r²SCAN gives PdAgAu4 in C2/m a L* of 83, a CIELAB red-green coordinate a* of 0.00, a colour coordinate b* of 7 and a metric chroma C*$_{ab}$ of 7.
r²SCAN predicts that Bi14Mo5O36 in C2 has a band center of the strongest IR absorption of 738 1/cm, an integrated IR intensity (strongest peak) of 4845 km/mol, an infrared intensity sum of 62199 km/mol and a max. polar LO freq. of 901 1/cm.
rev-vdW-DF2 predicts that a sheet of Al2Si2P3Br3 in P31m (3 layers) has a cleavage energy E$_{cl}$ of 0.27 J m-2.
HSE predicts that C$_{20}$H$_{12}$N$_4$NiS$_8$ in P$\bar{1}$ has a maximum absolute local magnetic moment on Ni (atomic-sphere integration) of 0.31 μ_B.